a-O66.67Hf16.67Si16.67, Re_{Hf} | HSE06 (remark: this method missed its lab check; a learned potential made the glass; often inside a band) | standard deviation over sites of the vertical level above valence band (charge +2 to +3): 0.74 eV